Simulation summary

barium aluminum oxide (Ba<sub>2</sub>Al<sub>6</sub>O<sub>11</sub>) (Pnnm)
functional: r2SCAN meta-GGA
elastic modulus c<sub>11</sub>: 225 GPa
elastic modulus c<sub>12</sub>: 77.5 GPa
elastic modulus c<sub>13</sub>: 79.9 GPa
elastic modulus c<sub>22</sub>: 208 GPa
elastic modulus c<sub>23</sub>: 66.8 GPa
elastic modulus c<sub>33</sub>: 262 GPa

La<sub>6</sub>Bi<sub>2</sub>Te<sub>3</sub>Se (C2/m)
functional: r2SCAN+rVV10
elastic modulus c<sub>46</sub>: -11.4 GPa

CdBe2Se3 (Fdd2)
functional: r2SCAN meta-GGA
elastic modulus c<sub>44</sub>: 45.5 GPa
elastic modulus c<sub>55</sub>: 45.1 GPa
elastic modulus c<sub>66</sub>: 25.4 GPa

intermetallic Pt<sub>3</sub>Cu<sub>3</sub>In<sub>2</sub> (Pmmm)
functional: r2SCAN meta-GGA
elastic modulus c<sub>11</sub>: 243 GPa
elastic modulus c<sub>12</sub>: 143 GPa
elastic modulus c<sub>13</sub>: 146 GPa
elastic modulus c<sub>22</sub>: 221 GPa
elastic modulus c<sub>23</sub>: 142 GPa
elastic modulus c<sub>33</sub>: 234 GPa